DFT results

According to hybrid DFT (HSE06), TaPd2Au (Fmmm) has a conventional cell volume (Z = 4) of 251.6 Å³ and a volume per atom of 15.72 Å³.
At the PET-OMAD-S (machine-learned potential) level, TiNb3 (Fm-3m, cubic) shows a conventional cell volume (16 atoms) of 275.0 Å³.
According to DFT-PBEsol, AuCu4NiSn2 (Amm2, orthorhombic) has a conventional cell volume of 231.4 Å³ and a number of atoms in the cell of 16.
At the DFT-PBEsol level, Lu2TaNbN4O2 (Pm) shows a conventional cell volume of 125.9 Å³ and a number of formula units Z of 1.
According to r2SCAN+rVV10, Sr3NdO4 (P2/c) has a conventional cell volume of 264.8 Å³ and a number of atoms in the cell of 16.
According to MACE-MPA-0 (machine-learned potential), La6PSb5 (C2/m) has a conventional cell volume (Z = 2) of 814.5 Å³.
At the PET-OMAD-S (machine-learned potential) level, Ba2Bi (I4/mmm, tetragonal) shows a conventional cell volume (12 atoms) of 518.1 Å³.
At the DFT (r2SCAN) level, PrPtH5 (Pmc21, orthorhombic) shows a conventional cell volume (14 atoms) of 141.8 Å³.
At the optB88-vdW level, BN (F-43m, cubic) shows a conventional cell volume of 48.30 Å³ and a number of formula units Z of 4.
At the DFT-PBE level, defect chalcopyrite MnGa2S4 shows a conventional cell volume (Z = 2) of 315.1 Å³.
At the r2SCAN+D3(BJ)-ATM level, Rb3TaTeSePo2 (Cm, monoclinic) shows a conventional cell volume (16 atoms) of 674.7 Å³ and a volume per atom of 42.17 Å³.
According to PET-OMAD-S (machine-learned potential), Nb3Ru (P4/mmm, tetragonal) has a conventional cell volume of 65.71 Å³ and a number of formula units Z of 1.
At the SevenNet-l3i5 (machine-learned potential) level, CaAgGe (P-62m, hexagonal) shows a conventional cell volume of 198.1 Å³, a number of atoms in the cell of 9 and a volume per atom of 22.01 Å³.
According to hybrid DFT (HSE06), LaPdSi (P-6m2, hexagonal) has a conventional cell volume (3 atoms) of 67.42 Å³.
According to DFT-PBEsol, SrY2Te4 (P2/m, monoclinic) has a conventional cell volume (7 atoms) of 247.8 Å³ and a volume per atom of 35.40 Å³.
At the BEEF-vdW level, ordered PbS0.5Se0.5 (I41/amd, tetragonal) shows a conventional cell volume (16 atoms) of 469.6 Å³ and a volume per atom of 29.35 Å³.
At the SevenNet-0 (machine-learned potential) level, Hf2S3 (C2/m) shows a conventional cell volume (Z = 4) of 395.4 Å³.
According to DFT (r2SCAN), YIrH6 (R-3m) has a conventional cell volume (hexagonal axes, Z = 3) of 200.6 Å³.
According to PBE+D3(BJ), Sn2SSe3 (C2/m, monoclinic) has a conventional cell volume of 597.2 Å³ and a number of formula units Z of 4.
At the DFT (r2SCAN) level, Ca7Ni13 (Pmna) shows a conventional cell volume of 1258 Å³, a number of atoms in the cell of 80 and a volume per atom of 15.72 Å³.
According to DFT (r2SCAN), YTiRh (P4/nmm, tetragonal) has a conventional cell volume of 125.3 Å³ and a number of atoms in the cell of 6.
According to PET-MAD-S 1.6 (machine-learned potential), ordered Sn0.375Ge0.625 (P-43m, cubic) has a conventional cell volume (8 atoms) of 220.0 Å³.
At the DFT-PBEsol level, Zn2CdHg4STe6 (Cm, monoclinic) shows a conventional cell volume of 867.0 Å³, a number of formula units Z of 2 and a volume per atom of 30.96 Å³.
According to DFT (r2SCAN), Hf6RuAs2 (P-62m, hexagonal) has a conventional cell volume of 173.0 Å³ and a number of atoms in the cell of 9.